Computed values

[r2SCAN] Rb₅RuO₄F₂ [No. 38]: average partial charge on rubidium by Bader partitioning = 0.86 e, average partial charge on ruthenium by Bader partitioning = 1.81 e, average partial charge on oxygen by Bader partitioning = -1.09 e, average partial charge on fluorine by Bader partitioning = -0.88 e